DFT results

Within r²SCAN+U, the thallium calcium plutonium chloride TlCa$_2$PuCl$_8$ (P2/m) is found to have a volume of the unit cell (12 atoms) of 370.0 Å³.